Simulation summary

CaBr2Cl2 [P-1, triclinic] | PET-MAD-S 1.6 (machine-learned potential) | energy of formation: -1.6 eV/atom